Simulation summary

* F1 Na3 O9 Si3 Sn1 (C2/m, no. 12): r2SCAN CV,m at 50 K 46 J/(mol K), CV,m at 100 K 126 J/(mol K), CV,m at 200 K 235 J/(mol K), CV,m at 298 K 296 J/(mol K), CV,m at 600 K 376 J/(mol K), CV,m at 1000 K 405 J/(mol K)
* As1 C1 V3 (Cmcm, no. 63): r2SCAN energy above the ground-state hull 23 meV atom⁻¹, E_coh 5.50 eV atom⁻¹, D(EF) 0.66 per eV per atom, γ_band 7.75 mJ/(mol K²), theoretical density 6.65 g/cm³
* N1 Y2 (R-3m, no. 166): r2SCAN+rVV10, harmonic highest r2SCAN phonon frequency 402 cm-1, S_vib(298 K, r2SCAN) 82.5 J/(mol K), frequency of the most unstable phonon mode in r2SCAN with van der Waals corrections (negative, or 0 if none is unstable) 0 cm-1
* Au1 Ru1 Ta1 (I4mm, no. 107), (1 1 0) surface plane, 4.7 Å film: PBEsol+DMFT electronic specific-heat coefficient γ 9.267 mJ/(mol K²)
* Nb1 S4 V1 (C2/m, no. 12): PBEsol+DMFT electronic specific-heat coefficient γ 26.808 mJ/(mol K²)
* paramontroseite vanadium dioxide (VO2), -1.6% biaxial strain in the (010) plane: PBEsol+DMFT electronic specific-heat coefficient γ 26.166 mJ/(mol K²)
* Co2Si3Ge (Pn-3m): PET-OMAD-S (machine-learned potential) mean linear expansion coefficient α at 300 K 13.71 10⁻⁶/K, thermodynamic Grüneisen parameter γth at 300 K 2.358, heat capacity Cp at 300 K 134.10 J/(mol K), entropy (298.15 K) 134.46 J/(mol K)
* Bi1 Ga1 O6 Ru1 (P42nm, no. 102): r2SCAN vibrational entropy at 50 K 9.0 J/(mol K), vibrational entropy at 100 K 37.8 J/(mol K), vibrational entropy at 200 K 107.1 J/(mol K), vibrational entropy at 298 K 168.3 J/(mol K), vibrational entropy at 600 K 302.4 J/(mol K), vibrational entropy at 1000 K 412.2 J/(mol K)